{"formula": "Fe3Pd2Pt2 intermetallic", "sg": "C2/m", "xc": "r2SCAN", "energy above hull [meV/atom]": 51, "cohesive energy [eV/atom]": 5.01, "states at Fermi level [per eV per atom]": 0.61, "unenhanced Sommerfeld coefficient [mJ/(mol K²)]": 10.08, "density [g/cm³]": 12.99, "formation energy with spin-orbit coupling [eV/atom]": -0.203}
{"formula": "Zn3BeTe4", "sg": "P-43m", "xc": "r²SCAN+rVV10", "isochoric heat capacity (50 K) [J/(mol K)]": 73.6, "isochoric heat capacity (100 K) [J/(mol K)]": 132.8, "isochoric heat capacity (200 K) [J/(mol K)]": 173.6, "isochoric heat capacity (298 K) [J/(mol K)]": 186.4, "isochoric heat capacity (600 K) [J/(mol K)]": 196.0, "isochoric heat capacity (1000 K) [J/(mol K)]": 198.4}
{"formula": "hexagonal CrSi2", "xc": "PBEsol", "entropy at 298.15 K [J/(mol K)]": 52.14, "measured": "standard entropy = 58.6 J/(mol K) (298 K)"}
{"formula": "SrNiPt intermetallic", "sg": "P-6m2", "xc": "r2SCAN", "energy above hull [meV/atom]": 99, "cohesive energy [eV/atom]": 4.55, "states at Fermi level [per eV per atom]": 0.41, "unenhanced Sommerfeld coefficient [mJ/(mol K²)]": 2.88, "density [g/cm³]": 8.74, "formation energy with spin-orbit coupling [eV/atom]": -0.479}
{"formula": "SrPd3Si2", "sg": "Imma", "xc": "r2SCAN", "energy above hull [meV/atom]": 0.0, "cohesive energy [eV/atom]": 4.69, "states at Fermi level [per eV per atom]": 0.48, "unenhanced Sommerfeld coefficient [mJ/(mol K²)]": 6.72, "density [g/cm³]": 7.32}
{"formula": "amorphous Hf0.77Si0.23O1.333N0.444", "xc": "r²SCAN+rVV10", "remark": "a learned potential made the glass", "vibrational entropy at 300 K [k_B per atom]": 2.26, "zero-point energy [meV/atom]": 76.4}
{"formula": "PbGe7O16", "sg": "C2", "xc": "a learned potential, harmonic, on a structure that the potential relaxed and DFT didn't", "ratio of the lowest phonon gap's upper edge to its lower (1 if there is no gap) by a learned potential": 1.26, "zero-point energy by a learned potential [meV per atom]": 78.7, "vibrational entropy at 298 K by a learned potential [J/(mol K)]": 485}
{"formula": "Ta5Mo intermetallic", "sg": "P4/mmm", "xc": "PBEsol+DMFT", "electronic heat capacity coefficient γ [mJ/(mol K²)]": 16.938}
{"formula": "lithium platinum oxide Li5PtO5", "sg": "C2/m", "xc": "r2SCAN", "energy above hull [meV/atom]": 48, "cohesive energy [eV/atom]": 4.11, "states at Fermi level [per eV per atom]": 0.26, "unenhanced Sommerfeld coefficient [mJ/(mol K²)]": 6.8, "density [g/cm³]": 4.99, "formation energy with spin-orbit coupling [eV/atom]": -1.611}
{"formula": "SrBOF3", "sg": "P21/c", "xc": "r2SCAN", "isochoric heat capacity (50 K) [J/(mol K)]": 21.6, "isochoric heat capacity (100 K) [J/(mol K)]": 52.2, "isochoric heat capacity (200 K) [J/(mol K)]": 86.4, "isochoric heat capacity (298 K) [J/(mol K)]": 105.6, "isochoric heat capacity (600 K) [J/(mol K)]": 132.6, "isochoric heat capacity (1000 K) [J/(mol K)]": 142.8}
{"formula": "CaCuIn5 intermetallic", "sg": "P4/mmm", "xc": "r2SCAN", "energy above hull [meV/atom]": 34, "cohesive energy [eV/atom]": 2.82, "states at Fermi level [per eV per atom]": 0.38, "unenhanced Sommerfeld coefficient [mJ/(mol K²)]": 6.30, "density [g/cm³]": 6.81}
{"formula": "ScMn2Al10", "sg": "Cmcm", "xc": "r2SCAN", "energy above hull [meV/atom]": 34, "cohesive energy [eV/atom]": 3.83, "states at Fermi level [per eV per atom]": 0.41, "unenhanced Sommerfeld coefficient [mJ/(mol K²)]": 12.6, "density [g/cm³]": 3.46}